Computed values

| Crystal | Space group | System | Functional | Remark | Result | observed |
|---|---|---|---|---|---|---|
| BaH3Li | Pm-3m, #221 | - | GW (G0W0@r2SCAN) | - | computed energy band gap 4.26 eV | - |
| BiF6Rb | P4_2/m, #84 | - | r2SCAN | - | formation energy -2.38 eV atom⁻¹ | - |
| La3Sb | Pm-3m, #221 | - | anisotropic Eliashberg theory in PBEsol | - | superconducting transition temperature from anisotropic Eliashberg theory 4.5 K | - |
| LiNb2Se4 | Pmma, #51 | - | r2SCAN+D4 | - | formation energy -1.18 eV atom⁻¹ | - |
| CaP2Zn2 | P-3m1, #164 | - | PBEsol | - | hole effective mass (harmonic mean over directions) 0.216 mₑ | - |
| antifluorite Rb2Se | - | pressurized to 2 GPa | HSE06 | - | computed lowest direct bandgap 3.501 eV | - |
| CuSi2Zr | P4/nmm, #129 | - | r2SCAN | - | volumetric mass density 5.66 g/cm^3; crystal binding energy relative to isolated atoms 5.27 eV atom⁻¹; Fermi-level density of states 0.36 per eV per atom | - |
| Hf2RhTc | Fm-3m, #225 | - | r2SCAN | - | volumetric mass density 13.60 g/cm^3; ΔE vs. competing phases 13 meV/atom; crystal binding energy relative to isolated atoms 6.98 eV atom⁻¹; Fermi-level density of states 0.31 per eV per atom | - |
| Al5Pt | P4/mmm, #123 | keeping the NiAl5 lattice | r2SCAN | - | DOS within ~0.2 eV of E_F 0.332 states/eV per atom | - |
| Cs2ZrI6 | Fm-3m | (111) surface, 13.3 Å film | HSE06@PBE | - | computed energy band gap 3.08 eV | - |
| B3IrPt2 | P6_3/mmc, #194 | - | r2SCAN | - | formation energy -0.01 eV atom⁻¹ | - |
| F3Ir | R-3c, #167 | - | r2SCAN | - | volumetric mass density 8.52 g/cm^3; ΔE vs. competing phases -54 meV/atom | - |
| Cs2NaInBr6 | Fm-3m | - | r2SCAN+rVV10 | - | net spin moment 0.00 μB per atom | - |
| zinc-blende SeZn | F-43m, #216 | - | mBJ | - | computed energy band gap 2.87 eV | band gap 2.6 eV (0 K) |
| B-O5V2 | - | - | r2SCAN, Reuss's bound at 300 K | - | r2SCAN-calculated K_Reuss at 300 K 114.5 GPa | O5V2 (Pmmn): bulk modulus 50 GPa |
| AuPt | P4/mmm, #123 | - | PBE | - | DOS within ~0.2 eV of E_F 0.790 states/eV per atom; average Fermi velocity 5.205 10⁵ m/s; directionally averaged bare plasma frequency 7.012 eV; ħω_p,ab 7.224 eV; ħω_p,c 6.568 eV; product of resistivity and electron mean free path, averaged over directions 7.380 10⁻¹⁶ Ω m² | - |
| Ir3Nb | Pm-3m, #221 | - | PET-OMAD-S (machine-learned potential) | - | bulk modulus K 304 GPa | - |
| Al5GaZr2 | Immm, #71 | - | PBEsol | - | resistivity of a square wire of width 8 nm at 300 K 26.5 μΩ·cm | - |
| AsGeTh2 | P4/mmm, #123 | - | r2SCAN | - | bulk resistivity at room temperature 21.6 μΩ·cm | - |
| Al2As2InP | I-4m2, #119 | - | PBEsol | doubtful | mean high-frequency relative permittivity 10.49; orientationally averaged refractive index in the long-wavelength limit 3.238 | - |
| AgMoO2F4 | C2/m | - | r2SCAN+U | - | V/N 15.2 Å3/atom | - |
| B3RuZr | Cmcm, #63 | - | PBEsol | - | V/N 9.8 Å3/atom | - |
| Ba4Mo5O15 | P4/m | - | r2SCAN | - | V/N 13.3 Å3/atom | - |
| AlAs2Ga2N | I-4m2, #119 | - | PET-MAD-S 1.6 (machine-learned potential) | - | polycrystalline shear modulus in the Voigt-Reuss-Hill approximation 51.82 GPa; aggregate Young's modulus Y (VRH) 130.7 GPa; stiffness matrix element C11 170.8 GPa; stiffness matrix element C12 39.06 GPa; stiffness matrix element C13 65.13 GPa; stiffness matrix element C33 141.4 GPa | - |